First-principles data

Formula & Symmetry & Case & Method & Calculated Eg (direct) [eV] \\
\hline
triclinic C32H22Br2O2 & P-1 & under 2 GPa pressure & vdW-DF-cx & 2.479 \\